Simulation summary

compound, space group, system, theory, result
CaSc2VO6, No. 1, -, r²SCAN+U, highest phonon frequency 744 cm-1; highest longitudinal phonon frequency at gamma 744 cm-1; mean phonon frequency 362 cm-1; Debye temperature of the mean phonon frequency 694 K; zero point energy 67.2 meV/atom
Mg9FeO10(OH)2, P3m1, -, DFT-HSE06, calculated band gap 2.00 eV
Na2Cu2MnSe4, C2/m, -, DFT-HSE06, calculated band gap 0.00 eV
Ag4P3, C2/m, no spin, r²SCAN+rVV10, formation energy 0.01 eV/atom
Fe3Pd2, No. 123, -, DFT-r2SCAN, colour CIELAB (L*) 81; colour CIELAB (a*) 2; colour CIELAB (b*) 2; colour CIELAB (C*) 3
MgNi3Ge2, P6mm, -, DFT-r2SCAN, volume 14.1 Å³/atom
MgV3O9, No. 15, -, DFT-r2SCAN, energy of a vacancy of O in a face -0.27 eV
HgMn2GeO6, No. 146, -, DFT-r2SCAN, formation energy -1.63 eV/atom